First-principles data

Ge2 Ni1 Y2 in C2/m by r²SCAN → plasma frequency 2.70 eV, rms electron group velocity at EF 3.34 ×10⁵ m/s, product of resistivity and mean free path 25.2 ×10⁻¹⁶ Ω m², smallest intraband plasma frequency 2.44 eV, maximum Drude plasma frequency 2.91 eV, resistivity–mean free path product along the best axis 23.3 ×10⁻¹⁶ Ω m²
Ga3 Hf3 Ir1 in Cmcm by r²SCAN → plasma frequency 3.45 eV, rms electron group velocity at EF 4.02 ×10⁵ m/s, product of resistivity and mean free path 18.2 ×10⁻¹⁶ Ω m², smallest intraband plasma frequency 2.72 eV, maximum Drude plasma frequency 4.27 eV, resistivity–mean free path product along the best axis 12.3 ×10⁻¹⁶ Ω m²
B4 Ca1 Cr3 O12 in R32 by r2SCAN+U → plasma frequency 0.75 eV, rms electron group velocity at EF 0.96 ×10⁵ m/s, product of resistivity and mean free path 86.4 ×10⁻¹⁶ Ω m², smallest intraband plasma frequency 0.71 eV, maximum Drude plasma frequency 0.84 eV, resistivity–mean free path product along the best axis 69.7 ×10⁻¹⁶ Ω m²
WMoGe4 in P4/mmm by r²SCAN → plasma frequency 2.46 eV, rms electron group velocity at EF 4.85 ×10⁵ m/s, product of resistivity and mean free path 44.9 ×10⁻¹⁶ Ω m², smallest intraband plasma frequency 2.25 eV, maximum Drude plasma frequency 2.82 eV, resistivity–mean free path product along the best axis 35.2 ×10⁻¹⁶ Ω m²